MgCu2SiS2TeSe (P1); r2SCAN+D3(BJ) (remark: doubtful: it includes the strain energy of another functional's geometry); enthalpy of mixing ΔH_mix from the C2 end members MgCu2SiS2Se2 and MgCu2SiS2Te2: 6.717 meV/atom